First-principles data

With DFT (r2SCAN), we obtain for Cu3O3Sc (#2) a volume of the unit cell of 902.3 Å³, a number of atoms in the cell of 70 and a volume per atom of 12.89 Å³.
Calculations on BiO2Y2 (#139) with DFT (r2SCAN) yield a unit cell volume of 201.9 Å³ and a number of formula units Z of 2.
With DFT (r2SCAN), we obtain for Ir2NbPt (#123) a unit cell volume of 60.28 Å³ and a number of atoms in the cell of 4.
Calculations on MoNaO2 (#166) with DFT (r2SCAN) yield a conventional cell volume (hexagonal axes) of 126.1 Å³ and a number of formula units Z of 3.
With DFT (r2SCAN), we obtain for AlIn5Nb (#63) a cell volume of 3291 Å³, a number of atoms in the cell of 140 and a volume per atom of 23.51 Å³.
Calculations on In3PAsSb (P3m1) with DFT (LDA) yield a unit cell volume of 169.7 Å³ and a number of atoms in the cell of 6.
With r²SCAN+rVV10, we obtain for CClLi5 (#123) a unit cell volume (Z = 1) of 89.60 Å³.
With DFT (r2SCAN), we obtain for Ba2InRh2 (#71) a cell volume (Z = 2) of 268.1 Å³.